Computed values

trigonal K₃O₈Si₂U (P3̄m1, trigonal)
functional: r2SCAN+U shifted to the HSE06 gap
refractive index in the long-wavelength limit: 1.72
electronic part of the relative permittivity (εel): 2.95
n(589 nm): 1.75
long-wavelength Δn: 0.012
birefringence value (Δn) at λ = 589 nm: 0.014
Abbe no.: 28

monoclinic Se₆TbTl₃Tm₂ (C2/m, monoclinic)
functional: r2SCAN+rVV10 shifted to the HSE06 gap
refractive index in the long-wavelength limit: 2.74
electronic part of the relative permittivity (εel): 7.49
n(589 nm): 2.99
long-wavelength Δn: 0.107
birefringence value (Δn) at λ = 589 nm: 0.139
absorption threshold for vertical transitions at α = 1 μm⁻¹: 2.94 eV